Computed values

| Crystal | Space group | Case | Method | Result |
|---|---|---|---|---|
| orthorhombic Rb3(O2)2F | No. 71 | - | HSE06 | calculated minimum vertical gap between the valence and conduction bands 2.31 eV |
| cubic Cs2TeBr6 | No. 225 | using the Cs2TeI6 cell parameters | HSE06 | calculated minimum vertical band gap 3.246 eV; elastic tensor component C11 4.59 GPa; elastic tensor component C12 0.08 GPa; elastic tensor component C44 -0.56 GPa |
| orthorhombic Ba6SrCa2 | No. 69 | - | r2SCAN | d ln M/d ln V 0.04; bulk modulus −V(∂P/∂V) 10.0 GPa |
| orthorhombic La4GaCBi | No. 63 | - | r2SCAN | imaginary part of the interband dielectric function at 0.5 eV 33; imaginary part of the interband dielectric function at 0.75 eV 28; imaginary part of the interband dielectric function at 1 eV 20; imaginary part of the interband dielectric function at 1.25 eV 19; imaginary part of the interband dielectric function at 1.5 eV 15; imaginary part of the interband dielectric function at 2 eV 15 |